crystal & symmetry & system & method & remark & mean Fermi speed [10⁵ m/s] \\
\hline
Ru$_2$AlCu & R-3m, rhombohedral & keeping the Ru$_2$NiCu lattice & DFT-r2SCAN & - & 3.139 \\
IrAu$_3$ & Pm-3m, cubic & keeping the IrPd$_3$ lattice & WC & - & 4.401 \\
MgAu$_2$Ga & Fm-3m, cubic & keeping the MgAu$_2$Al lattice & TM & doubtful & 11.59 \\